Yb₂PdGe₆ (Amm2, No. 38)
functional: r2SCAN meta-GGA
conventional cell volume: 361.1 Å³
number of formula units Z: 2

YGaO₃ (R-3c, No. 167)
functional: GGA-PBE
volume of the unit cell (hexagonal axes, 30 atoms): 340.9 Å³

ZrBH (Cmcm, No. 63)
functional: GGA-PBE
unit cell volume (12 atoms): 118.9 Å³
volume per atom: 9.910 Å³

GeSb₂S₄ (I-4m2, No. 119)
functional: rev-vdW-DF2
volume of the conventional unit cell: 324.2 Å³
number of formula units Z: 2

MgPb₂SnS₄ (C2/m, No. 12)
functional: GGA-PBEsol
cell volume (16 atoms): 371.1 Å³
volume per atom: 23.20 Å³

vanadium(III) oxybromide (Pmmn, No. 59)
functional: r2SCAN+rVV10
volume of the unit cell: 107.3 Å³
number of formula units Z: 2
volume per atom: 17.88 Å³

LaBiAl2O6 (P42/mcm)
functional: DFT-LDA
unit cell volume (20 atoms): 210.6 Å³

Cr₄FeIr₄ (Imm2, No. 44)
functional: GGA-PBEsol
remark: doubtful: two programs disagree under PBEsol
cell volume V (18 atoms): 224.4 Å³

TaNi2Sn (Fm-3m)
functional: DFT-LDA
cell volume V (16 atoms): 223.2 Å³

RbIrAsO₆ (P312, No. 149)
functional: MACE-MPA-0 (machine-learned potential)
unit cell volume: 145.8 Å³
number of atoms in the cell: 9
volume per atom: 16.20 Å³

CrW₂Ni₉ (P-3m1, No. 164)
functional: GGA-PBEsol
unit cell volume: 136.8 Å³
number of formula units Z: 1

InPN₂ (P3m1, No. 156)
functional: GGA-PBEsol
unit-cell volume (4 atoms): 57.38 Å³